Calculated properties

Calculations on Mo2Ir3Zn [P4/mmm] with r2SCAN yield a Bader volume averaged over Mo sites of 12.4 Å3, a Bader volume averaged over Ir sites of 17.1 Å3 and a Bader volume averaged over Zn sites of 10.2 Å3. Calculations on NbTiSi2Sb2 [P4mm] with r2SCAN yield a Bader volume averaged over Ti sites of 10.5 Å3, a Bader volume averaged over Nb sites of 14.9 Å3, a Bader volume averaged over Si sites of 17.2 Å3 and a Bader volume averaged over Sb sites of 24.3 Å3. Calculations on W2CuTbO8 [P-1] with r2SCAN yield a Bader volume averaged over Tb sites of 13.6 Å3, a Bader volume averaged over Cu sites of 12.8 Å3, a Bader volume averaged over W sites of 9.1 Å3 and a Bader volume averaged over O sites of 13.0 Å3. With r2SCAN, we obtain for Au2Ag7Pt2 [C2/m] a Bader volume averaged over Pt sites of 18.9 Å3, a Bader volume averaged over Ag sites of 17.0 Å3 and a Bader volume averaged over Au sites of 18.5 Å3. With r2SCAN, we obtain for Sn7Nb10 [P-31m] a Bader volume averaged over Nb sites of 17.3 Å3 and a Bader volume averaged over Sn sites of 23.0 Å3. Calculations on Ti2Br3Cl3 [Pm] with r²SCAN+U+rVV10 yield a Bader volume averaged over Ti sites of 9.5 Å3, a Bader volume averaged over Br sites of 34.9 Å3 and a Bader volume averaged over Cl sites of 30.2 Å3. With r²SCAN+U, we obtain for V4(P4O13)(PO4)(P2O7) [P-1] a Bader volume averaged over V sites of 7.7 Å3, a Bader volume averaged over P sites of 2.8 Å3 and a Bader volume averaged over O sites of 15.2 Å3. With r²SCAN+rVV10, we obtain for SnHgTl2Se4 [I-42m] a Bader volume averaged over Tl sites of 27.9 Å3, a Bader volume averaged over Hg sites of 24.3 Å3, a Bader volume averaged over Sn sites of 19.6 Å3 and a Bader volume averaged over Se sites of 30.9 Å3. Calculations on CuTi11P8 [Pbam] with r2SCAN yield a Bader volume averaged over Ti sites of 10.4 Å3, a Bader volume averaged over Cu sites of 14.0 Å3 and a Bader volume averaged over P sites of 21.1 Å3. Calculations on TaLi2O3 [Fddd] with r2SCAN yield a Bader volume averaged over Li sites of 3.0 Å3, a Bader volume averaged over Ta sites of 10.2 Å3 and a Bader volume averaged over O sites of 13.7 Å3. With r²SCAN+U, we obtain for La2ZnMnO6 [P21/c] a Bader volume averaged over La sites of 17.3 Å3, a Bader volume averaged over Zn sites of 8.0 Å3, a Bader volume averaged over Mn sites of 6.5 Å3 and a Bader volume averaged over O sites of 11.6 Å3. Calculations on InGeS3 [P-31m] with r²SCAN+rVV10 yield a Bader volume averaged over In sites of 15.5 Å3, a Bader volume averaged over Ge sites of 14.1 Å3 and a Bader volume averaged over S sites of 27.6 Å3. Calculations on ZnRh3Ti2 [P-3m1] with r2SCAN yield a Bader volume averaged over Ti sites of 9.1 Å3, a Bader volume averaged over Rh sites of 18.4 Å3 and a Bader volume averaged over Zn sites of 11.5 Å3. With r2SCAN, we obtain for Ti2NbPd [P4/mmm] a Bader volume averaged over Ti sites of 11.3 Å3, a Bader volume averaged over Nb sites of 19.9 Å3 and a Bader volume averaged over Pd sites of 22.2 Å3. With r2SCAN, we obtain for CuPt2Sr4 [R-3m] a Bader volume averaged over Sr sites of 21.1 Å3, a Bader volume averaged over Pt sites of 44.1 Å3 and a Bader volume averaged over Cu sites of 26.4 Å3. Calculations on Au3Mg9Ca [C2/m] with r2SCAN yield a Bader volume averaged over Ca sites of 16.3 Å3, a Bader volume averaged over Mg sites of 11.1 Å3 and a Bader volume averaged over Au sites of 52.0 Å3.